With PBEsol+DMFT, we obtain for Co4PdNi in Amm2 an electronic heat capacity coefficient γ of 103.86 mJ/(mol K²).

Calculations on RhCo3Ag2 in P1, #1 with PBEsol+DMFT yield an electronic heat capacity coefficient γ of 142.20 mJ/(mol K²).

Calculations on ZrRuSi4C6 in Pmm2, #25 with PBEsol+DMFT yield an electronic heat capacity coefficient γ of 5.06 mJ/(mol K²).

Calculations on Nb10SnPb in C2/m, #12 with PBEsol+DMFT yield an electronic heat capacity coefficient γ of 29.26 mJ/(mol K²).

With PBEsol+DMFT, we obtain for Ta4Co3Ru5Al4 in P-43m, #215 an electronic heat capacity coefficient γ of 52.02 mJ/(mol K²).

Calculations on CaPd2As4 in I4/mmm, #139 with PBEsol+DMFT yield an electronic heat capacity coefficient γ of 2.842 mJ/(mol K²).

Calculations on L12 NbRu3 with PBEsol+DMFT yield an electronic heat capacity coefficient γ of 11.780 mJ/(mol K²).

Calculations on Ca2ZnNi2 in Immm, #71 with PBEsol+DMFT yield an electronic heat capacity coefficient γ of 7.430 mJ/(mol K²).

Calculations on V3C2 in R-3c with PBEsol+DMFT yield an electronic heat capacity coefficient γ of 11.150 mJ/(mol K²).

With PBEsol+DMFT, we obtain for RuCoNi2Si8 in R-3m, #166 (under 12 GPa pressure) an electronic heat capacity coefficient γ of 6.55 mJ/(mol K²).

With PBEsol+DMFT, we obtain for TiAgAuGa in P4/nmm an electronic heat capacity coefficient γ of 13.348 mJ/(mol K²).

With PBEsol+DMFT, we obtain for Ni6TaSb in Cmmm (on the lattice of Ni6BiSb) an electronic heat capacity coefficient γ of 14.512 mJ/(mol K²).